First-principles data

At the PET-OMat-S (machine-learned potential) level, CdZnS2 (space group P3m1) shows a cell volume of 92.43 Å³, a number of formula units Z of 1 and a volume per atom of 23.11 Å³.
At the r²SCAN level, NaCl-type LaBi shows a unit cell volume (Z = 4) of 295.7 Å³.